Simulation summary

r2SCAN+rVV10 gives Zn2Be2SeS3 (P21) a volume of 17 A^3/atom.
r2SCAN+U predicts that triclinic AmVSiO₅ (P-1, No. 2) has an electron density-of-states effective mass of 12 m₀, an effective conduction band density of states (300 K) of 1e+21 per cm³, a CB1–CB2 separation within the CBM spin channel of 0.01 eV, a hole effective mass of 44 m₀, a DOS effective mass m*_DOS (holes) of 19 m₀ and a VB effective density of states at room temperature of 2.1e+21 per cm³.
r2SCAN+rVV10 gives monoclinic Ba₄BiI₃ (P2/c, No. 13) a Ba 5d contribution to N(E_F) in states per eV per Ba atom of 0.82, a Bi 6s contribution to N(E_F) in states per eV per Bi atom of 0.004, a Bi 6p contribution to N(E_F) in states per eV per Bi atom of 0.094 and an I 5p contribution to N(E_F) in states per eV per I atom of 0.040.
r2SCAN+SOC predicts that electrons in Ag4HgGe2S7 (Cc) has a peak thermoelectric power factor per relaxation time at room temperature of 1.6 ×10¹⁰ W/(m K² s), a peak thermoelectric power factor per relaxation time at 600 K of 4.3 ×10¹⁰ W/(m K² s) and a peak thermoelectric power factor per relaxation time at 900 K of 7.5 ×10¹⁰ W/(m K² s).
r2SCAN+rVV10 gives a tetragonal Ba₂OTe(001)/monoclinic SrSiO₃(11-1) stack an ideal work of separation of 0.383 J/m^2, a shortest distance across the interface of 2.70 angstrom and an interface dipole of -0.198 eV.
optPBE-vdW gives orthorhombic Cd₃Zn₂S₄Te (Imm2, No. 44) (remark: doubtful: the gap is so narrow that the bands may be inverted) an electron effective mass m* of 0.09 m₀.
r2SCAN with HSE06 band edges gives O on F's site in BaZrF6 (Cmme) (site 8m at 0 0.07 0.16) (remark: further charges may be stable) a 0–0 transition energy for electron capture starting from charge state 0 of 5.15 eV, a Franck–Condon shift for electron capture at charge 0 of 2.22 eV, an average phonon energy for electron capture in charge state 0 of 52 meV, a Huang–Rhys factor (lower bound) for electron capture in the 0 charge state of 42.9 and a luminescence band maximum for radiative capture of an electron by the defect with charge 0 of 2.93 eV.
r2SCAN+U predicts that gillespite-type CaCrSi₄O₁₀ (at 300 kelvin) has a frequency at 90% cumulative lattice thermal conductivity of 408 cm-1.